DFT results

We ran DFT (r2SCAN) on Al3Cu2IrHf3 (space group No. 189) and found that its Cu–Al nearest-neighbor distance is 2.49 Å, its Ir–Al nearest-neighbor distance is 2.59 Å and its Hf–Ir nearest-neighbor distance is 2.73 Å.

When Co3Mg2Si (space group No. 166) is calculated with DFT (r2SCAN), the Co–Si nearest-neighbor distance is 2.39 Å and the Mg–Co nearest-neighbor distance is 2.81 Å.

When Ti3AlMg2S8 (space group No. 166) is calculated with DFT (r2SCAN), the Mg–S nearest-neighbor distance is 2.42 Å, the Al–S nearest-neighbor distance is 2.44 Å and the Ti–S nearest-neighbor distance is 2.49 Å.

When Pa2CrTlO8 (space group No. 65) is calculated with DFT (r2SCAN), the Cr–O nearest-neighbor distance is 2.02 Å, the Pa–O nearest-neighbor distance is 2.11 Å and the Tl–O nearest-neighbor distance is 2.12 Å.

When NZP-type RbTi2P3O12 is calculated with DFT (r2SCAN), the P–O nearest-neighbor distance is 1.53 Å, the Ti–O nearest-neighbor distance is 1.94 Å and the Rb–O nearest-neighbor distance is 2.88 Å.

We ran DFT (r2SCAN) on Ir2CaSrN2 (space group No. 115) and found that its Ir–N nearest-neighbor distance is 1.87 Å, its Ca–N nearest-neighbor distance is 2.56 Å and its Sr–N nearest-neighbor distance is 2.75 Å.

When NiDySi2 (space group No. 63) is calculated with DFT (r2SCAN), the Ni–Si nearest-neighbor distance is 2.25 Å and the Dy–Si nearest-neighbor distance is 3.00 Å.

We ran r2SCAN+U on TiAl2La3O9 (space group No. 12) and found that its Al–O nearest-neighbor distance is 1.87 Å, its Ti–O nearest-neighbor distance is 1.98 Å and its La–O nearest-neighbor distance is 2.68 Å.

We ran DFT (r2SCAN) on Al2ZnPd5 (space group No. 55) and found that its Pd–Zn nearest-neighbor distance is 2.53 Å and its Pd–Al nearest-neighbor distance is 2.59 Å.

When Ga3Zn4PtLa2 (space group No. 115) is calculated with DFT (r2SCAN), the Zn–Ga nearest-neighbor distance is 2.47 Å, the Pt–Zn nearest-neighbor distance is 2.54 Å and the La–Zn nearest-neighbor distance is 3.31 Å.

We ran r2SCAN+rVV10 on C4H8MoNO3S2 (space group P21) and found that its N–H nearest-neighbor distance is 1.02 Å, its H–C nearest-neighbor distance is 1.09 Å, its C–O nearest-neighbor distance is 1.21 Å, its Mo–O nearest-neighbor distance is 1.68 Å, its C–S nearest-neighbor distance is 1.82 Å and its Mo–S nearest-neighbor distance is 2.30 Å.

We ran r2SCAN+rVV10 on C4H8Br2N4Zn (space group No. 14) and found that its N–H nearest-neighbor distance is 1.02 Å, its C–H nearest-neighbor distance is 1.09 Å, its C–N nearest-neighbor distance is 1.32 Å, its Zn–N nearest-neighbor distance is 2.01 Å and its Zn–Br nearest-neighbor distance is 2.36 Å.